Crystal & Symmetry & Method & Result \\
\hline
rhombohedral Sr3LaY3Te8 & R-3m, No. 166 & r²SCAN+rVV10 & cell volume V (hexagonal axes, Z = 3) 1550 Å³ \\
orthorhombic Ba3Ni2O5 & Cmmm, No. 65 & DFT-PBEsol & cell volume V (Z = 2) 312.5 Å³ \\